Within r²SCAN, the (01-12) Al7Au3Nd surface in R-3c (outermost layer Au, subsurface Al and, on the other side, outermost layer Al, subsurface Al and AuAl) is found to have a mean surface energy of 1.35 J/m² and a mean tensile surface stress averaged over directions of 1.1 N/m.
Within r²SCAN, the (101) Be12Au surface in I4/mmm (outermost layer Be, subsurface Be and 4 Be and, on the other side, outermost layer AuBe4, subsurface Be) is found to have a mean surface energy of 1.20 J/m² and a mean tensile surface stress averaged over directions of 2.2 N/m.
Within r2SCAN+rVV10, the (001) surface of Ag2CuSnSe4 in I-4 (ending in AgCu over 2 Se and, on the other side, ending in 2 Se over AgSn) is found to have a mean surface energy of 0.54 J/m² and a mean tensile surface stress averaged over directions of 0.4 N/m.
the (10-11) Y8SiTe4Se3 surface in R-3m (outermost layer a half layer of Y, subsurface 2 Y, SiTe2Se, 2 Y, 2 Y and Te2Se2 and, on the other side, outermost layer a half layer of Y, subsurface Te2Se2, 2 Y and 2 Y) was studied in r2SCAN+rVV10, where its mean surface energy equals 1.26 J/m² and its mean tensile surface stress averaged over directions equals 0.6 N/m.
Within r²SCAN, the (110) IrAlO4 surface in Cmmm (outermost layer O, subsurface Al and, on the other side, outermost layer O, subsurface Ir) is found to have a mean surface energy of 2.16 J/m² and a mean tensile surface stress averaged over directions of -0.7 N/m.
Within r²SCAN, the (011) surface of La2PdPt in Amm2 (ending in Pt over La and, on the other side, ending in Pd over La) is found to have a mean surface energy of 1.06 J/m² and a mean tensile surface stress averaged over directions of 0.6 N/m.
the (001) Cu3AsSeS3 surface in Cm (outermost layer a half layer of Cu, subsurface 2 S and, on the other side, outermost layer a half layer of Cu, subsurface SeS) was studied in r²SCAN, where its mean surface energy equals 0.47 J/m² and its mean tensile surface stress averaged over directions equals -0.1 N/m.
Within r²SCAN, the (10-10) NbGe2 surface in P6222 (outermost layer a half layer of Ge, subsurface Nb and, on the other side, outermost layer a half layer of Ge, subsurface Ge) is found to have a mean surface energy of 1.61 J/m² and a mean tensile surface stress averaged over directions of 1.3 N/m.